With r2SCAN, we obtain for La2Zn6Sn3 (space group P-62m) a volume of the unit cell (Z = 1) of 241.2 Å³.
With PBEsol, we obtain for MgCd3SeTe3 (space group P3m1, trigonal) a unit cell volume of 259.3 Å³ and a number of formula units Z of 1.